Calculated properties

Hf2ZrSb (Cmcm) by DFT-r2SCAN → electrons per atom (filled shells, Hf 5d) 3.1, band centre from the Fermi level (filled shells, Hf 5d) -1.73 eV, electrons per atom (filled shells, Zr 4d) 3.1, band centre from the Fermi level (filled shells, Zr 4d) -1.61 eV, electrons per atom (filled shells, Sb 5s) 1.4, band centre from the Fermi level (filled shells, Sb 5s) -10.57 eV
C12H13N3O4 (Cc) by r2SCAN+rVV10 → nearest neighbours (C–C) 1.36 Å
Nb5Si3B (P63/mcm), (10-11) face, terminated by NbSi over NbSi and NbSi by DFT-r2SCAN → work function 3.94 eV
Ca3SiO (Imma) by DFT-r2SCAN (remark: without LO-TO splitting) → top optical phonon 393 cm-1
double perovskite Ba2ZnMoO6 by DFT-r2SCAN → computed band gap 2.58 eV
CuMgZnInSe4 (I-4) by r2SCAN+rVV10 → net moment 0.00 μB/atom
Ta3Mn2Fe (P4/mmm) by DFT-r2SCAN → mean interband ε2 from 800 to 2500 nm 21
P6/mmm ZrB2 (10-11)/P63/mmc BaAgP (0001) junction by r2SCAN+rVV10 → shortest distance across 2.92 Å, interface dipole 2.31 eV
Rb5Li6B11O22 (C2) by DFT-r2SCAN → largest Pockels coefficient 1.03 pm/V, largest n3r 3.74 pm/V, largest n3r over the permittivity along the field 0.57 pm/V
ScInO3 (R-3) by DFT-r2SCAN → mean Bader charge (Sc) 2.10 e, mean Bader charge (In) 1.95 e, mean Bader charge (O) -1.35 e
HgInAsS (R3m) by DFT-r2SCAN → elastic constant C44 19.77 GPa, Poisson's ratio (Hill average) 0.326, longitudinal speed of sound in a polycrystal 3.671 km/s, transverse speed of sound in a polycrystal 1.864 km/s, elastic Debye temperature 206.2 K
CaLaFeCrO6 (Pc) by r2SCAN+U → volume 11.4 Å³/atom
BaAl2Te4 (P4/nbm), nickel atom occupying an aluminum lattice site, site 2c at 0.75 0.25 0 by DFT-HSE06 → transition level above valence band (+1/0) 0.07 eV, transition level below conduction band (+1/0) 2.18 eV, transition level above valence band (0/-1) 0.66 eV, transition level below conduction band (0/-1) 1.59 eV, transition level above valence band (-1/-2) 2.23 eV, transition level below conduction band (-1/-2) 0.02 eV
NiIr (R-3m), (01-15) face by DFT-r2SCAN → surface energy 2.61 J/m2
KNpH2Cl8 (P-1) by DFT-HSE06 → computed least direct gap 2.71 eV
AgAl3(BO3)4 (R32) by DFT-r2SCAN → shear modulus 96.7 GPa, Young's modulus 246 GPa, Poisson ratio 0.27, density 3.94 g/cm³, hydrostatic bulk modulus 168 GPa, universal anisotropy index 0.76